First-principles data

Formula & Symmetry & Theory & Result \\
\hline
Pnnm OsAs₂(010)/P4̄m2 Si₃Ge(210) [diamond structure (310)] heterointerface & - & r²SCAN+rVV10 with HSE06 band edges & valence offset (film less substrate) -0.755 eV; conduction offset (film less substrate) -0.326 eV \\
blödite (Na₂Mg(SO₄)₂·4H₂O) & - & the RPA on formation and cohesion (on r²SCAN's orbitals) & cohesive energy by the RPA 3.85 eV per atom; formation energy by the RPA -1.57 eV per atom \\
Ti₃Ru₄Ga & Pmmm & DFT-r2SCAN & electrons per atom (filled shells, Ti 3d) 2.7; band centre from the Fermi level (filled shells, Ti 3d) -2.41 eV; electrons per atom (filled shells, Ru 4d) 7.4; band centre from the Fermi level (filled shells, Ru 4d) -2.49 eV; electrons per atom (filled shells, Ga 4s) 1.1; band centre from the Fermi level (filled shells, Ga 4s) -7.37 eV \\
TiTa6Mo2 & C2/m & DFT-r2SCAN & elastic constant (C44) 54.4 GPa; elastic constant (C55) 74.5 GPa; elastic constant (C66) 70.4 GPa; elastic constant (C15) 1.9 GPa; elastic constant (C25) -0.8 GPa; elastic constant (C35) -6.5 GPa \\